Simulation summary

derived from HSE06 and from an estimate of the branch point (r²SCAN+rVV10) predicts that Ba2CdSiF2 in P6_3/mmc has a shifted CNL position E_CNL − EV of -1.210 eV. DFT (r2SCAN) predicts that La3Ni2Ga7 in R-3m has a lightness in the CIE L*a*b* color space of 82, a CIE a* of -2, a CIELAB b* of 4 and a metric chroma C*ab of 4. r²SCAN+rVV10 predicts that TbZn(110) (Pm-3m) deposited on PtSn2(111) (Fm-3m) has an interfacial work of separation of 2.05 J m-2, a minimum atom–atom distance between film and substrate of 2.61 Å and a contact potential difference Φ(film) − Φ(substrate) of -0.651 eV. DFT-LDA gives the (110) surface plane of MgTiIrGa in F-43m (6.6 Å film) a WF of 3.86 eV.